PdSiSe3 [C2/m] by r²SCAN+rVV10 => cell volume (Z = 4) 478.8 Å³
IrCuS3 [P3m1] by DFT (r2SCAN) => volume of the conventional unit cell (5 atoms) 84.70 Å³, volume per atom 16.94 Å³
BiSbSeTe2 [C2/m] by PBE+D3(BJ) => unit-cell volume 615.0 Å³, number of formula units Z 4, volume per atom 30.75 Å³
Si3O4N2H2 [I-42m] by r²SCAN+rVV10 => unit cell volume (Z = 4) 640.6 Å³, volume per atom 14.56 Å³
CuAl2-type Mo2B by rev-vdW-DF2 => unit cell volume (Z = 4) 145.7 Å³, volume per atom 12.15 Å³
Rh3Mg2Si [R-3m] by DFT (r2SCAN) => unit cell volume (hexagonal axes, 18 atoms) 274.3 Å³
B2 ZrCu by DFT (r2SCAN) => unit cell volume (2 atoms) 34.48 Å³
BeCd2Te3 [Imm2] by DFT (r2SCAN) => cell volume (Z = 2) 366.2 Å³, volume per atom 30.52 Å³
Au2In2S3Te [C2] by PET-OMat-S (machine-learned potential) => volume of the unit cell 448.2 Å³, number of formula units Z 2
Zn3Hg2CdSe3Te3 [P31m] by PET-OMAD-S+D3(BJ) (machine-learned potential) => volume of the conventional unit cell 326.3 Å³, number of atoms in the cell 12
ZrSeS [P3m1] by optB86b-vdW => unit cell volume (Z = 1) 71.46 Å³, volume per atom 23.82 Å³
GaScO3 [C2/m] by MACE-MPA-0 (machine-learned potential) => unit cell volume (20 atoms) 242.7 Å³
SrGa2Si [Cmcm] by r²SCAN+rVV10 => unit cell volume 343.7 Å³, number of formula units Z 4
Sr2MgGe2O7 [P-421m] by DFT (r2SCAN) => unit-cell volume 355.4 Å³, number of formula units Z 2, volume per atom 14.81 Å³
V2Hf [R-3m] by DFT (PBE) => conventional cell volume (hexagonal axes, 54 atoms) 880.2 Å³
ZnTe [F-43m] by PBE+D3(BJ) => cell volume V (Z = 4) 224.1 Å³